Simulation summary

We ran r²SCAN+U on triclinic YBi7W2Te2O24 (space group P1) and found that its density ρ is 8.91 g/cm^3 and its decomposition energy ΔEd (compound minus competing phases) is 28 meV per atom.
When triclinic Ti8OsCu2Te (space group P-1) is calculated with HSE06+D3, the density ρ is 7.58 g/cm^3.
We ran r2SCAN meta-GGA on triclinic CaMg15Ge16AsN31 (space group P1) and found that its density ρ is 4.43 g/cm^3, its decomposition energy ΔEd (compound minus competing phases) is 54 meV per atom and its cohesive energy of the solid is 4.45 eV/atom.
We ran r2SCAN meta-GGA on orthorhombic BaTa2F11 (space group Ibam) and found that its density ρ is 4.98 g/cm^3.
When GaSbSeS glass (atomic ratio Ga:Sb:Se:S = 19:24:50:7) is calculated with r²SCAN+rVV10 (remark: a learned potential made the glass), the density ρ is 4.949 g/cm^3, the E is 26.679 GPa, the average CN is 2.863, the average nearest-neighbor bond length is 2.533 Å and the formation energy is -0.383 eV/atom.
When monoclinic Hf4Ga2S (space group C2/m) is calculated with r2SCAN meta-GGA, the density ρ is 11.32 g/cm^3, the mean nearest-neighbour (NN) spacing is 2.486 Å, the b lattice parameter is 3.733 Å, the cell angle beta (conventional cell) is 123.7 degrees and the average distance from the Hf site to its first coordination shell is 2.489 Å.
We ran r2SCAN meta-GGA on tetragonal Zr5Fe4Ir (space group P4/mmm) and found that its density ρ is 8.57 g/cm^3.
We ran r²SCAN+rVV10 on orthorhombic ScCrTaO7 (space group Ima2) and found that its density ρ is 4.69 g/cm^3, its decomposition energy ΔEd (compound minus competing phases) is 87 meV per atom and its cohesive energy of the solid is 6.34 eV/atom.